{"compound": "Mo8NbW", "space_group": "No. 2", "method": "DFT (PBEsol)", "lowest zone-centre optic mode frequency (negative when imaginary) [cm⁻¹]": 144.7}
{"compound": "BeZnS2", "space_group": "I-42d", "method": "DFT (PBEsol)", "lowest zone-centre optic mode frequency (negative when imaginary) [cm⁻¹]": 112.3, "orientationally averaged electronic relative permittivity ε_r,∞": 5.768, "orientation-averaged phonon thermal conductivity at 300 K [W/m·K]": 21.23, "κ_lat ⊥ c at 300 K [W/m·K]": 21.25, "lattice thermal conductivity κ_L along c at 300 K [W/m·K]": 21.20, "κ_l,avg (300 K, no isotope scattering) [W/m·K]": 22.55}
{"compound": "ordered Sn0.5Ge2.5C", "space_group": "No. 35", "system": "at 4 GPa", "method": "PET-OMat-S (machine-learned potential)", "lowest zone-centre optic mode frequency (negative when imaginary) [cm⁻¹]": 74.34}
{"compound": "indium antimonide", "system": "under biaxial strain of +2% in the (001) plane", "method": "DFT (r2SCAN)", "lowest zone-centre optic mode frequency (negative when imaginary) [cm⁻¹]": 169.2, "orientation-averaged phonon thermal conductivity at 300 K [W/m·K]": 14.87, "κ_lat ⊥ c at 300 K [W/m·K]": 15.14, "lattice thermal conductivity κ_L along c at 300 K [W/m·K]": 14.32, "κ_l,avg (300 K, no isotope scattering) [W/m·K]": 14.95, "expt.": "unstrained InSb (F-43m): thermal conductivity 15.5 W/(m K) (lattice part), thermal conductivity 16 W/(m K) (300 K, lattice part), thermal conductivity 15.5 W/(m K)"}
{"compound": "BaPb2V6O18", "space_group": "C2", "system": "+1.5% shear strain between [001] and [010]", "method": "DFT (PBEsol)", "lowest zone-centre optic mode frequency (negative when imaginary) [cm⁻¹]": 31.17}
{"compound": "BeCuAgGeSe4", "space_group": "No. 82", "method": "DFT (PBEsol)", "lowest zone-centre optic mode frequency (negative when imaginary) [cm⁻¹]": 51.06}
{"compound": "B2 rhodium aluminide", "space_group": "No. 221", "system": "-2% strain applied along the [110] axis", "method": "vdW-DF-cx", "lowest zone-centre optic mode frequency (negative when imaginary) [cm⁻¹]": 282.0}
{"compound": "NiAs-type PtSn", "method": "rVV10", "lowest zone-centre optic mode frequency (negative when imaginary) [cm⁻¹]": 64.30}
{"compound": "BaMg4Sn2Si", "space_group": "No. 123", "system": "lattice parameters set to BaMg4Ge2Si values", "method": "DFT (r2SCAN)", "lowest zone-centre optic mode frequency (negative when imaginary) [cm⁻¹]": 60.04}
{"compound": "Ba2ReH7", "space_group": "No. 8", "system": "under biaxial strain of +0.8% in the (001) plane", "method": "DFT (PBEsol)", "lowest zone-centre optic mode frequency (negative when imaginary) [cm⁻¹]": -30.52, "orientationally averaged electronic relative permittivity ε_r,∞": 4.692, "directionally averaged long-wavelength refractive index": 2.166}
{"compound": "Zr2VFe3", "space_group": "No. 166", "system": "at 16 GPa", "method": "DFT (PBEsol)", "lowest zone-centre optic mode frequency (negative when imaginary) [cm⁻¹]": 160.9}
{"compound": "InSnSb2", "space_group": "Cmmm", "method": "HISS", "lowest zone-centre optic mode frequency (negative when imaginary) [cm⁻¹]": -148.3}
{"compound": "Na2AsInTe4", "space_group": "No. 10", "method": "MACE-MPA-0 (machine-learned potential)", "lowest zone-centre optic mode frequency (negative when imaginary) [cm⁻¹]": 38.54}
{"compound": "Be2CuGaSe4", "space_group": "I-42m", "method": "DFT (PBEsol)", "lowest zone-centre optic mode frequency (negative when imaginary) [cm⁻¹]": 93.62, "orientationally averaged electronic relative permittivity ε_r,∞": 8.012, "directionally averaged long-wavelength refractive index": 2.830}
{"compound": "RbAsCl3F", "space_group": "P1", "method": "DFT (r2SCAN)", "lowest zone-centre optic mode frequency (negative when imaginary) [cm⁻¹]": 46.70}
{"compound": "Zr2CrAu", "space_group": "No. 225", "system": "lattice parameters set to Zr2MoAu values", "method": "DFT (r2SCAN)", "lowest zone-centre optic mode frequency (negative when imaginary) [cm⁻¹]": 77.65}
{"compound": "Sc2MnNi2Sn", "space_group": "No. 164", "method": "MACE-MPA-0 (machine-learned potential)", "lowest zone-centre optic mode frequency (negative when imaginary) [cm⁻¹]": 88.50}
{"compound": "LiPd2", "space_group": "No. 227", "method": "SevenNet-0 (machine-learned potential)", "lowest zone-centre optic mode frequency (negative when imaginary) [cm⁻¹]": -34.11}
{"compound": "CdHg2ZnTeS3", "space_group": "Amm2", "method": "Stillinger-Weber (force field)", "lowest zone-centre optic mode frequency (negative when imaginary) [cm⁻¹]": 60.19}
{"compound": "monoclinic gallium(III) selenide", "system": "+4.5% biaxial strain in (010), no Poisson relaxation", "method": "DFT (PBEsol)", "lowest zone-centre optic mode frequency (negative when imaginary) [cm⁻¹]": 48.17}
{"compound": "Ba3CaIr2O8", "space_group": "P-3m1", "method": "MACE-MPA-0 (machine-learned potential)", "lowest zone-centre optic mode frequency (negative when imaginary) [cm⁻¹]": -128.3}
{"compound": "La6BiSbS6", "space_group": "Cm", "method": "MACE-MPA-0 (machine-learned potential)", "lowest zone-centre optic mode frequency (negative when imaginary) [cm⁻¹]": 30.87}
{"compound": "cubic copper(I) nitride", "system": "+2.25% biaxial strain in (001), no Poisson relaxation", "method": "PET-OMat-S (machine-learned potential)", "lowest zone-centre optic mode frequency (negative when imaginary) [cm⁻¹]": 92.95}
{"compound": "Pt3Au2", "space_group": "No. 166", "system": "sheared by +3% between the [11-20] and [0001] axes", "method": "DFT (PBEsol)", "lowest zone-centre optic mode frequency (negative when imaginary) [cm⁻¹]": 29.44}